Simulation summary

Crystal & Symmetry & Case & Method & Remark & Result \\
\hline
ordered Ba$_{0.5}$Sr$_{0.5}$HfN$_{2}$ & No. 99 & - & r²SCAN & - & atomic volume 17 Å^3/atom \\
FeCoPt$_{2}$Ni$_{2}$ & No. 187 & external pressure of 6 GPa & EAM (force field) & - & atomic volume 11 Å^3/atom \\
Lu$_{4}$N$_{2}$Te$_{2}$Se & No. 12 & - & r²SCAN & - & ε$_{s}$ 16 \\
cadmium sulphite-II & P2$_{1}$/c & - & r²SCAN & - & calculated band-gap energy 4.0 eV \\
Sr$_{3}$Fe$_{2}$PbO$_{9}$ & No. 164 & - & LAK & - & average DOS within approximately ±0.4 eV of the Fermi level 0.104 states/eV per atom; spin polarization near the Fermi level 74.26 %; maximum local spin moment 3.542 μ_B \\
AgBiP$_{2}$S$_{6}$ & No. 2 & - & AMSET (on r2SCAN's bands) & - & electron mobility (μ$_{e}$) in the PD 15.7 cm² V⁻¹ s⁻¹; mobility μ$_{p}$ of holes in the photodiode material 2.5 cm² V⁻¹ s⁻¹ \\
BaEu$_{2}$Si$_{3}$O$_{10}$ & No. 11 & - & r²SCAN & - & electric field gradient (EFG) V$_{zz}$ at barium nuclei 8.81 ×10²¹ V/m²; EFG asymmetry parameter η at the Ba site 0.58; magnitude of e²qQ/h at the Ba site 50.3 MHz; highest nuclear quadrupole resonance frequency of barium 26.5 MHz \\
Ga1.25Y0.75O3 & C2/m & random alloy & r²SCAN & The cell didn't keep the structure that is given, since its atoms moved up to 1.2 Å from their sites, so its values are those of a distorted form & mean bond length d$_{av}$(Ga–O) 2.02 Å; mean bond length d$_{av}$(Y–O) 2.27 Å \\
Cr$_{3}$Fe & No. 10 & - & r²SCAN & - & magnetic moment per atom 0.0 μ_B/atom \\
ordered TaGe$_{0.75}$Sn$_{0.25}$ & No. 160 & - & HSE12 & - & calculated band-gap energy 0.0 eV \\
ordered In$_{0.5}$Ga$_{0.5}$P$_{0.5}$Sb$_{0.5}$ & No. 156 & - & LDA & - & average DOS within approximately ±0.2 eV of the Fermi level 0.154 states/eV per atom; mean Fermi velocity ⟨v$_{F}$⟩ 3.300 10⁵ m/s \\
NdAgO$_{2}$ & No. 166 & (01$\bar{1}$2) slab & r²SCAN & - & surface formation energy 0.7 J/m^2 \\
non-crystalline As$_{50}$Sn$_{15}$Sb$_{5}$Te$_{30}$ & - & - & r2SCAN+rVV10 & a learned potential made the glass & harmonic c$_{V}$ at 100 K 0.192 J/(g K); harmonic c$_{V}$ at 150 K 0.220 J/(g K); harmonic c$_{V}$ at 200 K 0.232 J/(g K); harmonic c$_{V}$ at 250 K 0.238 J/(g K); harmonic c$_{V}$ at 300 K 0.242 J/(g K); harmonic c$_{V}$ at 400 K 0.245 J/(g K) \\
Ca$_{2}$MnVO$_{6}$ & No. 11 & (12$\bar{1}$) slab, top layer 2 O, then O, from the bulk band edges & r2SCAN+U & - & surface ionization energy 6.0 eV \\
FeAl2Br8 & C2/m & - & r2SCAN+U+rVV10 & - & average net Bader charge per Fe atom 1.25 e; average net Bader charge per Al atom 2.36 e; average net Bader charge per Br atom -0.75 e \\
PtCuAl$_{2}$ & No. 187 & - & r²SCAN & - & ρ(300 K) 14 μΩ cm \\